First-principles data

When Na3HClF (space group #12) is calculated with SevenNet-l3i5 (machine-learned potential), the formation energy from the elements is -1.52 eV/atom. We ran WC on KIBr2 (space group #194) and found that its formation energy from the elements is -1.20 eV/atom. When LiY2Ir (space group #225) is calculated with DFT-r2SCAN, the formation energy from the elements is -0.59 eV/atom. We ran DFT-r2SCAN on NbCo10B3 (space group #225) and found that its formation energy from the elements is -0.16 eV/atom. We ran r²SCAN+U on Rb3CaCu2F9 (space group C2) and found that its formation energy from the elements is -2.84 eV/atom. We ran DFT-r2SCAN on La3Pt4Au2 (space group #12) and found that its formation energy from the elements is -1.02 eV/atom. We ran DFT-r2SCAN on Rb3TcH8 (space group #121) and found that its formation energy from the elements is -0.29 eV/atom. When CaCuGe2O6 (space group #15) is calculated with DFT-r2SCAN, the formation energy from the elements is -1.91 eV/atom. When cupric perrhenate (space group #2) is calculated with r²SCAN+U+rVV10, the formation energy from the elements is -1.58 eV/atom. We ran DFT-r2SCAN on LaYSbO2 (space group I4mm) and found that its formation energy from the elements is -2.94 eV/atom. When CaSn2Se4F2 (space group Aea2) is calculated with DFT-r2SCAN, the formation energy from the elements is -1.40 eV/atom. When C4H2Cl2N4O3 (space group #14) is calculated with r²SCAN+rVV10, the formation energy from the elements is -0.02 eV/atom.